compound	symmetry	case	experimental value	method	result
NaHgSbSe4	I-4	-	-	HSE06	wavenumber of the lowest-lying optical phonon at the Brillouin zone centre (negative if imaginary) 26.12 cm^-1
Cd3Mg2Se3Te2	R3m	-3.6% uniaxial deformation along [0001], cell otherwise fixed	-	r²SCAN	wavenumber of the lowest-lying optical phonon at the Brillouin zone centre (negative if imaginary) 20.37 cm^-1
TaNa2RbSe4	I-42m	under 8 GPa pressure	-	GGA-PBEsol	wavenumber of the lowest-lying optical phonon at the Brillouin zone centre (negative if imaginary) -47.29 cm^-1; one-third of the trace of the high-frequency dielectric tensor 5.821; long-wavelength refractive index n∞ averaged over polarisation directions 2.413; birefringence (ne − no) -0.066
ZrAl3-type Pd3In	I4/mmm	+1% biaxial strain in the (100) plane	-	GGA-PBEsol	wavenumber of the lowest-lying optical phonon at the Brillouin zone centre (negative if imaginary) 97.21 cm^-1
WC-type niobium nitride	P-6m2	[11-20], [1-100] shear strain component = +4.5%	-	SevenNet-l3i5 (machine-learned potential)	wavenumber of the lowest-lying optical phonon at the Brillouin zone centre (negative if imaginary) 432.5 cm^-1
TiScB4	P6/mmm	-	-	GGA-PBEsol	wavenumber of the lowest-lying optical phonon at the Brillouin zone centre (negative if imaginary) 289.7 cm^-1; e-ph coupling constant 0.231; average distance an electron travels between collisions at 300 K 18.42 nm
AlB2-type TaB2	P6/mmm	+2.4% biaxial strain in the (10-10) plane	-	vdW-DF-cx	wavenumber of the lowest-lying optical phonon at the Brillouin zone centre (negative if imaginary) 341.8 cm^-1
ZnVZr2	P4/mmm	-	-	MACE-MPA-0 (machine-learned potential)	wavenumber of the lowest-lying optical phonon at the Brillouin zone centre (negative if imaginary) 79.84 cm^-1
Pd2Ti2GeSi	R3m	-	-	B3LYP	wavenumber of the lowest-lying optical phonon at the Brillouin zone centre (negative if imaginary) 62.54 cm^-1
SnCeO4	P4/mmm	under biaxial strain of -1.5% in the (001) plane	-	r²SCAN	wavenumber of the lowest-lying optical phonon at the Brillouin zone centre (negative if imaginary) -255.4 cm^-1
magnesium aluminate spinel	Fd-3m	under biaxial strain of -1% in the (110) plane	unstrained MgAl2O4 (spinel, Fd-3m): thermal conductivity = 15.1 W/(m K) (ceramic)	r²SCAN	wavenumber of the lowest-lying optical phonon at the Brillouin zone centre (negative if imaginary) 269.2 cm^-1; κl,avg (300 K) 41.30 W/mK; average lattice thermal conductivity of the isotopically pure crystal at 300 K 41.85 W/mK
TaTl2RbO4	Cm	-	-	SevenNet-l3i5 (machine-learned potential)	wavenumber of the lowest-lying optical phonon at the Brillouin zone centre (negative if imaginary) 19.87 cm^-1
mercury selenide	Pnma	under biaxial strain of -0.75% in the (100) plane	-	r²SCAN+D3(BJ)	wavenumber of the lowest-lying optical phonon at the Brillouin zone centre (negative if imaginary) 15.47 cm^-1
MgAl2TiO6	R-3	-	-	rigid-ion Morse (force field)	wavenumber of the lowest-lying optical phonon at the Brillouin zone centre (negative if imaginary) 103.5 cm^-1
Ni2Nb3Ta	Fmm2	-	-	r²SCAN	wavenumber of the lowest-lying optical phonon at the Brillouin zone centre (negative if imaginary) 85.43 cm^-1
Mg3SSe2	Immm	under 2.5 GPa pressure	-	r²SCAN	wavenumber of the lowest-lying optical phonon at the Brillouin zone centre (negative if imaginary) 119.7 cm^-1; κl,avg (300 K) 8.342 W/mK; average lattice thermal conductivity of the isotopically pure crystal at 300 K 8.552 W/mK